GaCoTlF₆ in C2 was studied in r²SCAN+U, where its Co atomic magnetic moment μ(Co) equals 2.65 Bohr magnetons.
Cl on S's site in δ-GeS2 in I41/acd (site 16d at 0 0.25 0.01, in the growth that favours it most) was studied in r²SCAN+rVV10 with HSE06 band edges, where its E_form at the VBM (q = +1) equals -0.67 eV, its E_form at the VBM (q = 0) equals 1.27 eV, its E_form at the VBM (q = -1) equals 3.48 eV, its E_form at the VBM (q = -2) equals 7.06 eV and its E_form at the VBM (q = -3) equals 10.90 eV.
CrGaPdO₆ in P4₂nm was studied in r²SCAN, where its valence-band hole effective mass within the ab plane equals 0.91 m_0.
Within r²SCAN, Ni3Pd2Pt3 in C2/m is found to have a ρλ along the worst axis of 11.7 ×10⁻¹⁶ Ω m² and a charge-current spin polarization P_j of 36 %.
GaTl₂KF₆ in Fm-3m was studied in r²SCAN + spin-orbit coupling, where its VB spin splitting equals 0.00 meV, its spin-splitting parameter α of the valence band equals 0.00 eV Å, its energy separation of the spin-split conduction bands equals 0.00 meV and its spin-splitting coefficient α_CB equals 0.00 eV Å.
Rb₆OSI₂ in Fm-3m was studied in r²SCAN + spin-orbit coupling, where its valence-band split-off energy equals 0.014 eV, its VB spin splitting equals 0.00 meV, its spin-splitting parameter α of the valence band equals 0.00 eV Å, its energy separation of the spin-split conduction bands equals 0.00 meV and its spin-splitting coefficient α_CB equals 0.00 eV Å.
The (401) surface of Cu2ZnIn2S5 in C2221 was studied in r²SCAN, where its surface energy γ equals 0.6 J m⁻².
MnCo4Pt in P2/m (+1.5% uniaxial strain along [100]) was studied in MACE-MPA-0 (machine-learned potential), where its strain energy per atom equals 2.409 meV per atom and its uniaxial normal stress (compression negative) equals 4.133 GPa.
Within r²SCAN, CuRhZrHf in F-43m is found to have a color coordinate L* of 75, a CIELAB red-green coordinate a* of -2, a CIE b* of 24 and a CIELAB chroma C* of 24.
Within HSE06 + spin-orbit coupling, Ga₂AgAsSe₂ in I-4m2 is found to have an intrinsic thermopower at 600 K of -523 μV/K and an intrinsic thermopower at 900 K of -355 μV/K.
Au₅Cs₇O₂ in Immm was studied in r²SCAN, where its average net Bader charge per Cs atom equals 0.78 e, its average net Bader charge per Au atom equals -0.60 e and its average net Bader charge per O atom equals -1.24 e.
a (11-1)-oriented clinopyroxene CoSrGe₂O₆ surface (SrO-terminated, with O beneath, from the bulk band edges) was studied in r²SCAN+U, where its E_vac − E_CBM equals 2.5 eV.
Within r²SCAN+U+rVV10, ScMnCl₅ in C2/c is found to have a V_zz at the Mn nucleus of -2.85 ×10²¹ V/m², a (V_xx − V_yy)/V_zz at the Mn site of 0.34, a Mn NQCC (absolute value) of 22.8 MHz, a highest ν_NQR(Mn) of 6.68 MHz, a V_zz at the Sc nucleus of 1.35 ×10²¹ V/m² and a (V_xx − V_yy)/V_zz at the Sc site of 0.65.
Within r²SCAN+rVV10, Mg(OH)2 on MoSeTe is found to have a binding energy per unit area of 14.5 meV Å⁻², an interfacial distance of 2.72 Å and an interface dipole of -0.173 eV.
CrZnP₂O₇ in P-1 (at 300 K) was studied in r²SCAN+U, where its lattice thermal conductivity κ_L equals 2.8 W/m-K, its lattice thermal conductivity without isotope scattering equals 2.8 W/m-K, its κ_ph with boundary scattering for 100 nm grains equals 2.4 W/m-K, its lattice thermal diffusivity equals 1.1 mm²/s, its isochoric heat capacity per unit volume equals 2.47 MJ/(m³ K) and its specific-heat-weighted anharmonic phonon linewidth in percent of frequency equals 2.6.
InZn₈Cu₄ in I4/mmm was studied in r²SCAN, where its number of electrons in occupied 5p states per In atom equals 3.2 and its occupied In 5p band center relative to the Fermi level equals -3.77 eV.
yellow-phase SnCsI₃ was studied in r²SCAN+rVV10, where its specific heat at constant volume at 298 K equals 0.195 J/(g K).
Y₀.₇Hf₀.₃O₁.₆₅ on a GaN substrate was studied in r²SCAN with hybrid band edges (remark: a learned potential made the glass), where its valence band step from Y₀.₇Hf₀.₃O₁.₆₅ to GaN equals 1.091 eV.
CuSr₂O₄ in I4/mmm was studied in PBEsol+DMFT, where its largest lasting magnetic moment of any d shell in the paramagnetic regime equals 0.034 Bohr magnetons, its largest instantaneous d-electron local moment equals 0.921 Bohr magnetons and its quasiparticle mass enhancement 1/Z equals 1.085.
Within r²SCAN, In4Ga5 in I4/mmm is found to have a calculated bandgap of 0.0 eV.
IrHgF₆ in R-3 was studied in r²SCAN, where its spacing between the uppermost valence band and the next one of like spin equals 0.03 eV.
Within PBEsol, AuKRbSb in P2₁/m is found to have an average volume per atom of 34 Å3/atom.
CrNaPo₂ in P-3m1 was studied in r²SCAN+rVV10, where its minimum Cr–Po interatomic distance equals 2.86 Å and its minimum Na–Po interatomic distance equals 3.27 Å.
Within r²SCAN+D3(BJ), Zn3Mo2O9 in P21/m is found to have a ΔH_f of -1.9 eV per atom.